Simulation summary

When C17H38N4O3 in P1 is calculated with r2SCAN+rVV10, the B0 is 9 GPa.
We ran r2SCAN+rVV10 on KI in Fm-3m and found that its Pugh ratio (K/G) is 1.95, its longitudinal elastic wave velocity (vl) is 2.71 km s⁻¹, its transverse acoustic velocity is 1.50 km s⁻¹, its average speed of sound is 1.67 km s⁻¹, its T_Debye is 142 K and its minimum lattice thermal conductivity κ_min is 0.26 W/m-K. Measurements on KI (Fm-3m) find a longitudinal speed of sound of 2.54 km/s (rock salt, single crystal, 298 K, Hill average of single-crystal constants, ultrasonic pulse), a transverse speed of sound of 1.387 km/s (rock salt, single crystal, 298 K, Hill average of single-crystal constants, ultrasonic pulse) and a Debye temperature of 131 K (NaCl structure, 298 K, from elastic constants).
When Al2AsSb in R3m is calculated with PBEsol (remark: doubtful), the mean electronic dielectric constant ε∞ is 10.98, the κl,avg (300 K) is 25.93 W/m-K, the κ_lat ⊥ c at room temperature is 29.67 W/m-K, the lattice contribution to the c-axis thermal conductivity at room temperature is 18.44 W/m-K, the lattice thermal conductivity (κxx + κyy + κzz)/3 at room temperature with one isotope per element is 26.19 W/m-K and the polarization-averaged long-wavelength refractive index is 3.313.
When Cu3Pd6Sn in P2_1/m is calculated with r2SCAN, the electric field gradient (EFG) Vzz at tin nuclei is 4.23 ×10²¹ V/m² and the electric field gradient asymmetry η at the tin nucleus is 0.96.
When Zr3Ni8Zn in R3m is calculated with r2SCAN, the reflectivity for light of wavelength 450 nm is 57 %, the reflectivity for light of wavelength 550 nm is 59 %, the reflectivity for light of wavelength 633 nm is 62 % and the reflectivity for light of wavelength 650 nm is 63 %.
We ran r2SCAN on Cs2F6NaTl in Fm-3m and found that its average on-site force constant of Cs is 40 N/m, its average on-site force constant of Na is 52 N/m, its average on-site force constant of Tl is 302 N/m and its average on-site force constant of F is 70 N/m.
When AgMgY4 in P4/mmm is calculated with MACE-MPA-0 (machine-learned potential), the lowest ω_opt(Γ) (< 0 if imaginary) is 55.71 1/cm.
We ran r2SCAN with HSE06 band edges on Sc vacancy in ZnSc2O4 in Fd-3m (in the growth that favours it most) and found that its defect formation energy ΔHD,q (q = +1, EF = EV) is 4.34 eV, its defect formation energy ΔHD,q (q = -2, EF = EV) is 7.91 eV and its defect formation energy ΔHD,q (q = -3, EF = EV) is 9.86 eV.
When CoY2Zn3 in Cm is calculated with r2SCAN, the mean Bader effective charge QB of Y is 1.61 e, the mean Bader effective charge QB of Co is -0.87 e and the mean Bader effective charge QB of Zn is -0.78 e.
When BiScOsO6 in P-31c is calculated with r2SCAN, the Js is 0.20 T and the spin polarization at the Fermi level is 100 %.
We ran r2SCAN + spin-orbit coupling on hole carriers in Na2O3Zn2 in P2_1/c and found that its thermoelectric power (TEP) at 600 K with doping of 1e+18 per cubic centimetre is 656 μV/K, its thermoelectric power (TEP) at 600 K with doping of 1e+19 per cubic centimetre is 459 μV/K, its thermoelectric power (TEP) at 600 K with doping of 1e+20 per cubic centimetre is 272 μV/K and its thermoelectric power (TEP) at 600 K with doping of 1e+21 per cubic centimetre is 131 μV/K.
We ran HSE06 on Nb on Te's site in gamma-TeO2 in P212121 and found that its charge-state transition level (+/−) referenced to the VBM is 2.57 eV and its charge-state transition level (+/−) under the CBM is 1.67 eV.
When CdO4SnZn2 in Imm2 is calculated with SevenNet-0 (machine-learned potential) (remark: without LO-TO splitting), the maximum zone-center phonon frequency (no LO-TO splitting) is 521 1/cm.
When Ni4BSi in P4/mmm is calculated with PBEsol, the formation energy from the elements is -0.33 eV per atom.
When K3ThU2O9 in P3m1 is calculated with r2SCAN+U, the electron density-of-states effective mass is 27 m0, the NC (300 K) is 3.6e+21 cm⁻³, the energy offset of the next same-spin conduction band is 0.46 eV, the energy of the opposite-spin conduction band minimum above the CBM is 0.03 eV, the hole DOS effective mass is 25 m0 and the Nv at room temperature is 3.1e+21 cm⁻³.
We ran HSE06 on trigonal magnesium arsenide and found that its HSE06 hole complexity factor is 2.3, its smallest eigenvalue of the HSE06 hole effective mass tensor is 0.12 m0, its mh* in the heaviest direction (HSE06) is 1.24 m0, its min[E_VB1(k) − E_VB2(k)] for the top two valence bands near the VBM (HSE06) is 0.38 eV, its assured hole complexity factor calculated with the HSE06 hybrid functional is 2.3 and its assured hole density-of-states effective mass (HSE06) is 0.52 m0.